At the r2SCAN, Reuss's bound at 300 K level, Hf₅Si₄ in P4₁2₁2, No. 92 shows a r2SCAN Reuss-averaged bulk modulus at 300 K of 148.2 GPa.
According to r2SCAN, Reuss's bound at 300 K, AlB₂InO₆ in R3̄, No. 148 has a r2SCAN Reuss-averaged bulk modulus at 300 K of 183.8 GPa.
At the r2SCAN, Reuss's bound at 300 K level, FeOsSi₂ in P2₁, No. 4 shows a r2SCAN Reuss-averaged bulk modulus at 300 K of 209.3 GPa.